First-principles data

WMoS2Se2 (P2/m), sheet, 2 layers | optB86b-vdW | surface ionization potential: 4.88 eV
Y₂GeO₅ (101̄) (No. 15), O-terminated, with O and Y beneath, from the bulk band edges | DFT-HSE06 | surface ionization potential: 8.11 eV
Si2ON2 (Cmc21), (110) surface | DFT-r2SCAN | surface ionization potential: 6.92 eV
CaMg₂N₂ (101̄2) (No. 164), terminated by half a plane of Ca, with Mg beneath, from the bulk band edges | DFT-HSE06 | surface ionization potential: 2.97 eV
ZnBe3O4 (I-42m), (103) surface, ending in half a plane of O over Be, from the bulk band edges | DFT-r2SCAN | surface ionization potential: 7.19 eV
Cs₂LiLuCl₆ (111) (No. 225) | DFT-r2SCAN | surface ionization potential: 6.61 eV
CdHg₂Te₃ (100) (No. 119), 4.6 Å slab | DFT-r2SCAN | surface ionization potential: 5.34 eV
La2AgF8 (C2/m), (010) surface, ending in F over La, from the bulk band edges | DFT-r2SCAN | surface ionization potential: 7.13 eV